## zinc-blende GeSi (F-43m)
DFT-r2SCAN results
net magnetic moment μ: 0.00 Bohr magnetons per atom

## LiNiPdF6 (P4_2nm)
r2SCAN+U results
n-type DOS effective mass: 6.4 m_0
electron effective density of states (Nc) at 300 K: 4.1e+20 cm⁻³
energy of the next same-spin conduction band above the lowest conduction band: 0.00 eV
density-of-states mass md* for holes: 28 m_0
valence band effective density of states Nv at 300 K: 3.8e+21 cm⁻³
E(VB) − E(VB−1) in the spin channel of the valence-band maximum: 0.00 eV

## 8H hexagonal perovskite Ba2CrTaO6, calculated at 600 K
r2SCAN+U results
frequency at 50% cumulative lattice thermal conductivity for 100 nm grains: 66 1/cm
frequency at 90% cumulative lattice thermal conductivity for 100 nm grains: 320 1/cm

## C2H4CdIN5 (P21/c)
r2SCAN+rVV10 results
me* at 18° from a: 0.58 m_0
electron effective mass along the b axis: 0.83 m_0
electron effective mass at 18° from the normal to the ab plane: 1.4 m_0

## Gd3Mg3Hg2Zn (P-62m)
DFT-r2SCAN results
Mg–Zn nearest-neighbor distance: 2.80 Å
Mg–Hg nearest-neighbor distance: 3.03 Å
Gd–Hg nearest-neighbor distance: 3.14 Å

## La2ZnIrO6 (P2_1/c)
DFT-r2SCAN results
distance to the convex hull: 12 meV atom⁻¹
cohesive energy Ec: 5.83 eV/atom
density: 8.32 g/cm³
formation enthalpy with spin-orbit coupling: -2.494 eV/atom
cohesive energy with SOC: 5.76 eV/atom

## TlBi2NpO8 (C2/m)
DFT-r2SCAN results
effective mass of holes in the b direction: 1.0 m_0
hole effective mass at 17° from the c* axis: 1.2 m_0
mh* (17° from a): 3.4 m_0

## non-crystalline Si0.65Al0.3Ca0.05O0.686N0.743
r2SCAN+rVV10 results
remark: a learned potential made the glass
average Al Born effective charge Z*: 2.77 e
average Ca Born effective charge Z*: 2.50 e
average N Born effective charge Z*: -2.27 e
average O Born effective charge Z*: -1.93 e
average Si Born effective charge Z*: 3.18 e

## Pb2GeSi2 (R-3m), using the Sn2GeSi2 cell parameters
TPSS results
remark: doubtful: a control may not isolate what it is meant to, or may not be quite as described
density of states within about 0.2 eV of the Fermi energy: 0.265 states/eV per atom

## RhPt (Pm-3m)
PET-MAD-S 1.6 (machine-learned potential) results
remark: without LO-TO splitting
highest phonon wavenumber at q = 0 (without LO–TO splitting): 150 1/cm

## Tl3SbS4 (P-1)
r2SCAN with spin–orbit coupling results
undoped Seebeck coefficient along the best-conducting direction at 900 K: -343 μV K⁻¹
intrinsic Seebeck coefficient along the second most conductive axis at 900 K: -620 μV K⁻¹
intrinsic thermopower along the third most conductive direction at 900 K: -87 μV K⁻¹

## K2Ce(PO4)2 (I41/amd)
r2SCAN with spin–orbit coupling results
spin-orbit-induced spin splitting in the valence band: 0.00 meV
valence-band linear Rashba/Dresselhaus spin-splitting coefficient: 0.00 eV Å
CB spin splitting: 0.00 meV
linear spin-splitting coefficient of the conduction band: 0.00 eV Å

## Sr(BF4)2 (C2/m)
r2SCAN shifted to the HSE06 gap results
direct absorption onset at α = 1 μm⁻¹: 11.22 eV
calculated energy difference ΔE (absorption onset minus band gap): 0.52 eV
direct absorption onset at α = 10 μm⁻¹: 11.57 eV
589 nm absorption coefficient due to k-conserving transitions: 0.00 per μm
ideal solar cell efficiency for a 0.5 μm thick absorber with direct absorption only: 0.0 %

## Li4CaPbP2H2 (C2/m), 2:2 superlattice
r2SCAN-L results
density of states within about 0.4 eV of the Fermi energy: 0.093 states/eV per atom

## CaHfGe2O7 (C2)
DFT-r2SCAN results
peak center of the strongest Raman line: 541 1/cm
percentage share of the strongest Raman line in the spectrum's area: 14
differential Raman cross section per unit volume of the strongest line: 37 ×10⁻⁹ per cm per sr
combined scattering efficiency of all Raman-active modes: 270 ×10⁻⁹ per cm per sr
Tr(ε∞)/3: 3.36

## ZnTiSiO5 (Cc)
DFT-r2SCAN results
remark: without LO-TO splitting
highest phonon wavenumber at q = 0 (without LO–TO splitting): 1017 1/cm